Simulation summary

We ran r2SCAN meta-GGA on Sr2PdPtGe6 [#38] and found that its unit cell volume is 413.1 Å³ and its number of formula units Z is 2.
When ScInGa2N4 [#12] is calculated with HSE06 hybrid DFT, the volume of the unit cell is 169.6 Å³ and the number of atoms in the cell is 16.